{"compound": "spinel Fe2ZnO4", "system": "absolute temperature 600 K", "method": "r2SCAN+U", "phonon frequency below which 50% of the heat is carried [cm⁻¹]": 60, "phonon frequency below which 90% of the heat is carried [cm⁻¹]": 182}
{"compound": "Sr2RhF7", "space_group": "P21/c", "system": "at 300 K", "method": "r2SCAN meta-GGA", "phonon frequency below which 50% of the heat is carried [cm⁻¹]": 36, "phonon frequency below which 90% of the heat is carried [cm⁻¹]": 131}
{"compound": "NbMg2LaN4", "space_group": "Pmn21", "system": "absolute temperature 600 K", "method": "r2SCAN meta-GGA", "phonon frequency below which 50% of the heat is carried [cm⁻¹]": 53, "phonon frequency below which 90% of the heat is carried [cm⁻¹]": 242}
{"compound": "W2O11P2", "space_group": "Pnma", "system": "absolute temperature 300 K", "method": "r2SCAN meta-GGA", "phonon frequency below which 50% of the heat is carried [cm⁻¹]": 59, "phonon frequency below which 90% of the heat is carried [cm⁻¹]": 244}
{"compound": "InScMn2O6", "space_group": "R3", "system": "absolute temperature 300 K", "method": "r2SCAN+U", "phonon frequency below which 50% of the heat is carried [cm⁻¹]": 68, "phonon frequency below which 90% of the heat is carried [cm⁻¹]": 172}
{"compound": "BeZnS2", "space_group": "Pmn21", "system": "absolute temperature 600 K", "method": "r2SCAN meta-GGA", "phonon frequency below which 50% of the heat is carried [cm⁻¹]": 55, "phonon frequency below which 90% of the heat is carried [cm⁻¹]": 170}
{"compound": "MnGa2AlS6", "space_group": "C2/c", "system": "at 600 K", "method": "r2SCAN meta-GGA", "phonon frequency below which 50% of the heat is carried [cm⁻¹]": 45, "phonon frequency below which 90% of the heat is carried [cm⁻¹]": 90}
{"compound": "Au2Nb3", "space_group": "I4/mmm", "system": "absolute temperature 600 K", "method": "r2SCAN meta-GGA", "phonon frequency below which 50% of the heat is carried [cm⁻¹]": 51, "phonon frequency below which 90% of the heat is carried [cm⁻¹]": 160}
{"compound": "SnCr4S8", "space_group": "F-43m", "system": "absolute temperature 600 K", "method": "r2SCAN meta-GGA", "phonon frequency below which 50% of the heat is carried [cm⁻¹]": 55, "phonon frequency below which 90% of the heat is carried [cm⁻¹]": 113}
{"compound": "Ta3La2O8S2", "space_group": "Pnnm", "system": "absolute temperature 300 K", "method": "r2SCAN meta-GGA", "phonon frequency below which 50% of the heat is carried [cm⁻¹]": 47, "phonon frequency below which 90% of the heat is carried [cm⁻¹]": 159}
{"compound": "Sn3TeSe8", "space_group": "R-3m", "system": "absolute temperature 600 K", "method": "r2SCAN+rVV10", "phonon frequency below which 50% of the heat is carried [cm⁻¹]": 35, "phonon frequency below which 90% of the heat is carried [cm⁻¹]": 85}
{"compound": "claudetite (As2O3)", "space_group": "P21/c", "system": "at 300 K", "method": "r2SCAN+rVV10", "phonon frequency below which 50% of the heat is carried [cm⁻¹]": 44, "phonon frequency below which 90% of the heat is carried [cm⁻¹]": 304}
{"compound": "BeCN2", "space_group": "I-42d", "system": "absolute temperature 300 K", "method": "r2SCAN meta-GGA", "phonon frequency below which 50% of the heat is carried [cm⁻¹]": 126, "phonon frequency below which 90% of the heat is carried [cm⁻¹]": 294}
{"compound": "Ca3CoC3N3", "space_group": "P63/m", "system": "absolute temperature 300 K", "method": "r2SCAN meta-GGA", "phonon frequency below which 90% of the heat is carried [cm⁻¹]": 181}
{"compound": "NiLiAsO4", "space_group": "Pnma", "system": "absolute temperature 300 K", "method": "r2SCAN+U", "phonon frequency below which 50% of the heat is carried [cm⁻¹]": 67, "phonon frequency below which 90% of the heat is carried [cm⁻¹]": 136}
{"compound": "Ba3SbBO3", "space_group": "P63/mmc", "system": "absolute temperature 300 K", "method": "r2SCAN+rVV10", "phonon frequency below which 50% of the heat is carried [cm⁻¹]": 43, "phonon frequency below which 90% of the heat is carried [cm⁻¹]": 119}